Computed values

| crystal | symmetry | theory | V/N [Å3/atom] |
|---|---|---|---|
| FrClO4 | P42/nmc | r²SCAN | 21.4 |